Ba2InO3Br (#129); r2SCAN+rVV10; net magnetization 0.00 μ_B/atom
Ca2CuH6 (#139); r2SCAN meta-GGA; net magnetization 0.00 μ_B/atom
CdSiP2 (cadmium silicon phosphide) (#122); HSEsol; net magnetization 0.00 μ_B/atom
RbLiO (#194); r2SCAN meta-GGA; net magnetization 0.00 μ_B/atom
orthorhombic dysprosium manganite; r2SCAN+U (remark: 4f moments left out); net magnetization 0.80 μ_B/atom
Nd2Ru3Si3 (#129); r2SCAN meta-GGA (remark: 4f moments left out); net magnetization 0.00 μ_B/atom
Cu7Sn2S8 (#216); r2SCAN meta-GGA; net magnetization 0.00 μ_B/atom
LiNbPtCd (#216); DFT (PBE); net magnetization 0.00 μ_B/atom
Y2ZnN2S (#166); DFT (PBEsol); net magnetization 0.00 μ_B/atom
SbTeCl (#62); r2SCAN+rVV10; net magnetization 0.00 μ_B/atom
LiLuOF2 (#63); r2SCAN meta-GGA; net magnetization 0.00 μ_B/atom
Mg2Pt3Al (#123); r2SCAN meta-GGA; net magnetization 0.00 μ_B/atom